Simulation summary

DFT-HSE06 predicts that ZnTi2SnO6 (space group P-3) has a calculated VBM–CBM gap of 2.84 eV.